With r²SCAN+rVV10, we obtain for K₃SbO (#2) a cell volume V of 893.7 Å³ and a number of formula units Z of 6.

With MACE-MPA-0 (machine-learned potential), we obtain for CdZn₂STe₂ (#8) a cell volume V (12 atoms) of 339.3 Å³.

Calculations on SrMg₃Cu (#11) with r2SCAN meta-GGA yield a cell volume V (10 atoms) of 246.7 Å³.

Calculations on TiNi₄Sn₃ (#139) with BEEF-vdW yield a cell volume V (Z = 2) of 250.9 Å³ and a volume per atom of 15.68 Å³.

Calculations on ordered Ir₂Ge₀.₅Si₀.₅ (#99) with PET-OMat-S (machine-learned potential) yield a cell volume V (6 atoms) of 90.51 Å³.

Calculations on CdNi4Mn7F24 (P312) with r²SCAN+U yield a cell volume V (36 atoms) of 446.4 Å³.

Calculations on Cu₃SbS₄ (#215) with WC yield a cell volume V of 155.2 Å³, a number of atoms in the cell of 8 and a volume per atom of 19.40 Å³.

Calculations on Pt3Ni6Cu3C5 (P-62m) with DFT (PBE) yield a cell volume V of 175.4 Å³ and a number of atoms in the cell of 17.

With PET-OMat-S (machine-learned potential), we obtain for Sn3Ge2Si (Cm) a cell volume V of 350.4 Å³, a number of formula units Z of 2 and a volume per atom of 29.20 Å³.

Calculations on SrAg₂SeTe (#156) with MACE-MPA-0 (machine-learned potential) yield a cell volume V (5 atoms) of 137.9 Å³.

With r2SCAN meta-GGA, we obtain for Li₃ScNi₂ (#227) a cell volume V (Z = 16) of 1592 Å³ and a volume per atom of 16.58 Å³.

Calculations on ordered Ba₀.₅Sr₀.₅Cl₂ (#174) with r²SCAN+rVV10 yield a cell volume V of 481.5 Å³ and a number of atoms in the cell of 18.

Calculations on Ni12Ge3Te2 (I4mm) with r²SCAN+rVV10 yield a cell volume V (34 atoms) of 428.4 Å³ and a volume per atom of 12.60 Å³.

Calculations on BaNiF4 (Cmc21) with r²SCAN+U yield a cell volume V of 349.9 Å³ and a number of formula units Z of 4.

With DFT (PBEsol), we obtain for KNaBeGeBr₆ (#146) a cell volume V (hexagonal axes) of 957.6 Å³ and a number of atoms in the cell of 30.

Calculations on Na₂Mg₃Cl₈ (#166) with r2SCAN meta-GGA yield a cell volume V (hexagonal axes, 39 atoms) of 913.8 Å³.